DFT results

At the DFT (PBEsol) level, SnCu3O4 (space group Pmm2) shows a cell volume (Z = 1) of 99.69 Å³.
According to r2SCAN meta-GGA, ScNiB2 (space group Pnma) has a cell volume (Z = 4) of 164.5 Å³.
According to rev-vdW-DF2, HfPt2Se4S2 (space group P1) (remark: doubtful: the cells may differ in a second way, such as a distortion that only some of them made, so their differences needn't come from the stated change) has a cell volume of 195.2 Å³ and a number of formula units Z of 1.
According to PET-MAD-S 1.6 (machine-learned potential), rock-salt NaCl has a cell volume (8 atoms) of 175.9 Å³ and a volume per atom of 21.98 Å³.
According to r2SCAN meta-GGA, AlCl3 (space group Pm-3m) has a cell volume of 100.2 Å³, a number of atoms in the cell of 4 and a volume per atom of 25.05 Å³.
At the r²SCAN+D3(BJ) level, CdZn3S4 (space group Amm2) shows a cell volume (16 atoms) of 346.5 Å³.
According to r2SCAN meta-GGA, FeNi5Pt2 (space group Pbam) has a cell volume of 193.0 Å³ and a number of atoms in the cell of 16.
According to HSE06 hybrid DFT, SrCoIn (space group Pnma) has a cell volume of 273.6 Å³ and a number of formula units Z of 4.
According to r²SCAN+SOC, Ta2NbWRu2 (space group Cmmm) has a cell volume of 192.8 Å³ and a number of atoms in the cell of 12.
At the PET-MAD-S 1.6 (machine-learned potential) level, YAlN2 (space group P2/m) shows a cell volume of 139.7 Å³ and a number of atoms in the cell of 12.
At the MS2 level, rock-salt ScN (space group Fm-3m) shows a cell volume of 90.72 Å³ and a number of formula units Z of 4.
At the SevenNet-0 (machine-learned potential) level, PbSbO2F (space group P21/m) shows a cell volume (10 atoms) of 194.6 Å³ and a volume per atom of 19.46 Å³.
According to r2SCAN meta-GGA, MgPd4Zn3 (space group P4/mmm) has a cell volume (8 atoms) of 114.3 Å³.
According to PET-OMat-S (machine-learned potential), Fe5Ni (space group C2/m) has a cell volume (12 atoms) of 138.9 Å³.
According to r²SCAN+rVV10, Co4Pt (space group Immm) has a cell volume of 117.4 Å³ and a number of atoms in the cell of 10.
According to DFT-LDA, NbSe2Br2 (space group C2/m) has a cell volume of 479.2 Å³ and a number of formula units Z of 4.
According to r²SCAN+rVV10, Ge2Bi2S5 (space group P-3m1) has a cell volume (9 atoms) of 208.9 Å³.
At the r²SCAN+rVV10 level, H2CdO2 (space group P-3m1) shows a cell volume (5 atoms) of 48.52 Å³.
At the r2SCAN meta-GGA level, Pb2MgSSe2 (space group Imm2) shows a cell volume (Z = 2) of 307.4 Å³ and a volume per atom of 25.61 Å³.
According to r2SCAN meta-GGA, ordered GeTe0.25Se0.75 (space group P3m1) has a cell volume (8 atoms) of 210.0 Å³.
According to r²SCAN+U, Li6CuFe2O10 (space group P-1) has a cell volume of 166.6 Å³ and a number of atoms in the cell of 19.
According to DFT-LDA, Zr3Al (space group P63/mmc) has a cell volume (Z = 2) of 159.1 Å³ and a volume per atom of 19.88 Å³.
According to SevenNet-0 (machine-learned potential), Ba2AgAuAs2 (space group P-6m2) has a cell volume of 171.1 Å³ and a number of atoms in the cell of 6.
At the r²SCAN+rVV10 level, BP (space group P63/mmc) shows a cell volume of 64.79 Å³ and a number of atoms in the cell of 4.
According to r2SCAN meta-GGA, SrCdFe2O6 (space group P21) has a cell volume (Z = 2) of 217.6 Å³ and a volume per atom of 10.88 Å³.
According to r2SCAN meta-GGA, Fe7CoB16 (space group Pm) has a cell volume (24 atoms) of 170.2 Å³ and a volume per atom of 7.090 Å³.
At the DFT (PBEsol) level, SrIn5 (space group Cmmm) shows a cell volume of 320.1 Å³ and a number of atoms in the cell of 12.
According to MACE-MPA-0 (machine-learned potential), ZrMoSi (space group Pnma) has a cell volume (Z = 4) of 203.8 Å³.
At the r2SCAN meta-GGA level, CaSn2S3 (space group P-3m1) shows a cell volume of 146.6 Å³, a number of atoms in the cell of 6 and a volume per atom of 24.44 Å³.
At the DFT (PBEsol) level, FeCd13 (space group C2/m) shows a cell volume of 558.3 Å³ and a number of formula units Z of 2.
At the r2SCAN meta-GGA level, Na3NdBi (space group P4/nmm) shows a cell volume (10 atoms) of 393.5 Å³ and a volume per atom of 39.35 Å³.
According to r2SCAN meta-GGA, TiVGe (space group I4/mmm) has a cell volume (Z = 4) of 179.7 Å³.